Simulation summary

With r2SCAN with HSE06 band edges, we obtain for substitutional nitrogen on the sulfur site in sulvanite Cu₃VS₄ (at the defect's most favorable μ limit) (remark: further charges may be stable) a defect formation enthalpy with the Fermi energy at midgap of 2.14 eV.
Calculations on interstitial copper in ferroelectric orthorhombic zirconium oxide (at the defect's most favorable μ limit) with r2SCAN with HSE06 band edges (remark: further charges may be stable) yield a defect formation enthalpy with the Fermi energy at midgap of 3.08 eV.